Co2P (space group P-62m) by GGA-PBE => cell volume (9 atoms) 96.57 Å³, volume per atom 10.73 Å³